DFT results

Compound; Space group; Case; Functional; Remark; Computed energy gap [eV]; experiment
hexagonal Y3CuGeSe7; P6_3; -; DFT-r2SCAN; -; 1.48; -
bismuthinite (Bi2S3); Pnma; on the r2SCAN+rVV10 structure; PBEsol with ACBN0's U's; -; 1.98; band gap = 1.3 eV (orthorhombic)
LiBaLaCl6; P-31c; -; DFT-HSE06; -; 6.57; -
monoclinic TcPO5; C2/c; -; DFT-HSE06; -; 1.22; -
orthorhombic CsRbLiPO4; Pnma; -; DFT-HSE06; -; 5.80; -
NiO2F2; P-1; -; DFT-HSE06; -; 2.17; -
triclinic Cm(H2PO2)3·H2O; P-1; -; r2SCAN+rVV10; -; 4.70; -
tetragonal CaCu4Si2; I4/mcm; -; DFT-r2SCAN; -; 0.00; -
CsAuF6; R-3; -2% biaxial strain in the (10-10) plane; DFT-HSE06; -; 4.50; -
monoclinic TaRh; P2_1/m; -; r2SCAN-L; -; 0.00; TaRh (phase not stated): band gap = 0 eV (a metal, no gap)
hexagonal SiO2; P6_322; +3.38% shear strain between [11-20] and [1-100]; GW (G0W0 from HSE06); -; 9.19; unstrained SiO2 (amorphous, fused silica): band gap = 9.0 eV (298 K)
BiPtO3; P21/m; -; DFT-HSE06; -; 1.95; -
orthorhombic Fr2TiF5; Pmmm; -; DFT-HSE06; -; 3.15; -
Mg2IrCu3; R-3m; -; DFT-r2SCAN; -; 0.00; -
tetragonal Sc3CoAg2; P4/mmm; +2.25% biaxial strain in the (001) plane, other dimensions held; LAK; -; 0.00; -
monoclinic Bi2InSbSTe5; Pm; -; HSE12s; -; 0.56; -
trigonal WHfS2Te2; P-3m1; -1% biaxial strain in the (0001) plane; r2SCAN+D3(BJ); -; 0.00; -
orthorhombic InGaAlAs3; Imm2; on the lattice of InGaAlP3; DFT-r2SCAN; -; 1.51; -
LaCuAg3Si2; Amm2; -3% biaxial strain in the (001) plane; DFT-r2SCAN; -; 0.00; -
trigonal Ca4MgAl10C10; P3m1; -; DFT-HSE06; -; 1.31; -
Ca2Rh3Ge; R-3m; -; DFT-r2SCAN; -; 0.00; -
CaAcAsH2; Cmcm; -; DFT-HSE06; -; 0.93; -
monoclinic HfZrS2Te2; P2/m; 2D sheet, 3 layers; MS0; -; 0.00; -
cubic PrB6; Pm-3m; -; HSE06+D3; 4f levels left out; 0.00; -
monoclinic C5H4F2OS2; C2/c; +1% biaxial strain in the (100) plane; HSE06+D3; -; 4.53; -
orthorhombic Hf4TiW; Amm2; -; DFT-HSE06; -; 0.00; -
Ni8Pt; I4/mmm; -; DFT-HSE06; -; 0.00; -
tetragonal MgZnGeS4; I-4; -; DFT-PBEsol; -; 2.33; -
Ni2Zn2Ge; -; (10-10) surface slab, about 14 Å thick (on the ordered crystal's own axes), with Co for the outermost Ni; DFT-HSE06; -; 0.00; -
orthorhombic AlTa2O6; Cmmm; -; DFT-HSE06; -; 1.05; -
monoclinic AgTeO3; P2_1/c; -; DFT-r2SCAN; -; 2.02; -
monoclinic ordered Hf0.5Zr0.5S2; P2/m; -; HSE06+D3; -; 1.80; -